Simulation summary

r²SCAN+rVV10 gives Rb2Cu2PuSe4 (space group No. 12) an electron mass 2° off the a-axis of 2.2 m0, an electron effective mass along b of 16 m0 and a m_e* at 2° from the ab-plane normal of 30 m0.